Computed values

With GGA-PBEsol, we obtain for Sn2Hf2S7Se (No. 8) a conventional cell volume of 554.4 Å³ and a number of atoms in the cell of 24.
Calculations on Zn(N3)2 (C2) with HSE yield a conventional cell volume of 421.4 Å³ and a number of formula units Z of 4.
Calculations on Ba2CmTiO6 (No. 225) with r²SCAN yield a conventional cell volume (40 atoms) of 590.8 Å³.
With GGA-PBEsol, we obtain for lithium ruthenium carbide (Li3RuC4) (No. 71) a conventional cell volume of 163.0 Å³ and a number of formula units Z of 2.
Calculations on Sr2AsBr (No. 166) with SevenNet-l3i5 (machine-learned potential) yield a conventional cell volume (hexagonal axes, Z = 3) of 404.4 Å³ and a volume per atom of 33.70 Å³.
With r²SCAN, we obtain for strontium platinum germanide (Sr3Pt4Ge4) (No. 71) a conventional cell volume of 480.9 Å³ and a number of atoms in the cell of 22.
Calculations on thallium scandium indium telluride (Tl3Sc2InTe6) (No. 12) with r²SCAN+rVV10 yield a conventional cell volume (Z = 2) of 758.6 Å³.
With HISS, we obtain for In3BN3P (No. 156) a conventional cell volume (8 atoms) of 115.2 Å³ and a volume per atom of 14.40 Å³.
Calculations on half-Heusler MnPtSn (F-43m) with optB86b-vdW yield a conventional cell volume of 234.6 Å³ and a number of formula units Z of 4.
With PET-OMAD-S+D3(BJ) (machine-learned potential), we obtain for CaSrPBr (No. 123) a conventional cell volume (4 atoms) of 104.1 Å³ and a volume per atom of 26.03 Å³.
Calculations on BaSrIrGa (R3m) with DFT-LDA yield a conventional cell volume (hexagonal axes) of 388.2 Å³ and a number of formula units Z of 3.
Calculations on MgSrOTe (No. 186) with vdW-DF2 yield a conventional cell volume of 210.8 Å³, a number of formula units Z of 2 and a volume per atom of 26.35 Å³.
With SCAN+rVV10, we obtain for scandium aluminum telluride (Sc3AlTe6) (No. 148) a conventional cell volume (hexagonal axes, 30 atoms) of 862.3 Å³.
Calculations on ReNiGe (F-43m) with rSCAN (remark: doubtful) yield a conventional cell volume (Z = 4) of 180.3 Å³ and a volume per atom of 15.02 Å³.
Calculations on niobium zirconium tantalum silicide (NbZrTa2Si2) (No. 42) with HSE yield a conventional cell volume of 401.2 Å³ and a number of atoms in the cell of 24.
With GGA-PBEsol, we obtain for copper silver chloride (Cu3AgCl4) (No. 121) a conventional cell volume (16 atoms) of 320.4 Å³.
With r²SCAN, we obtain for intermetallic NbMnBe (No. 74) a conventional cell volume of 155.6 Å³, a number of atoms in the cell of 12 and a volume per atom of 12.97 Å³.
With GGA-PBEsol, we obtain for HfSiTe (No. 129) a conventional cell volume (6 atoms) of 125.6 Å³ and a volume per atom of 20.93 Å³.
Calculations on rubidium cobalt fluoride (RbCoF3) (No. 221) with r²SCAN yield a conventional cell volume of 69.45 Å³ and a number of atoms in the cell of 5.
Calculations on HfPtSi (Pnma) with r²SCAN yield a conventional cell volume of 192.0 Å³, a number of formula units Z of 4 and a volume per atom of 16.00 Å³.
With mBEEF, we obtain for Ti2HfVN4 (R3m) a conventional cell volume (hexagonal axes) of 233.8 Å³, a number of atoms in the cell of 24 and a volume per atom of 9.742 Å³.
With r²SCAN, we obtain for omega-phase Zr a conventional cell volume of 69.41 Å³, a number of atoms in the cell of 3 and a volume per atom of 23.14 Å³.
Calculations on intermetallic Ba3Ca2Ag4 (No. 12) with r²SCAN yield a conventional cell volume (Z = 2) of 641.0 Å³.
Calculations on tetragonal GeAs with HSE yield a conventional cell volume (4 atoms) of 80.76 Å³.